Computed values

Task: estimate the r2SCAN+U result for BaGdCo2O5 (space group P4/mmm, #123).
Answer: energy above hull 27 meV/atom, states at Fermi level 0.10 per eV per atom, unenhanced Sommerfeld coefficient 2.16 mJ/(mol K²) and density 7.11 g/cm³

Q: What does r2SCAN give for BaIrAl3 (space group Imma, #74)?
A: The energy above hull is 6 meV/atom, the cohesive energy is 4.63 eV/atom, the states at Fermi level is 0.23 per eV per atom, the unenhanced Sommerfeld coefficient is 2.65 mJ/(mol K²), the density is 6.13 g/cm³ and the formation energy with spin-orbit coupling is -0.637 eV/atom.

Q: What does PBEsol+DMFT give for Fe2Co4Pd (space group R3m, #160)?
A: The electronic heat capacity coefficient γ is 108.57 mJ/(mol K²).

Task: estimate the PBEsol+DMFT result for Ni2PtAg5 (space group Cmmm, #65).
Answer: electronic heat capacity coefficient γ 25.568 mJ/(mol K²)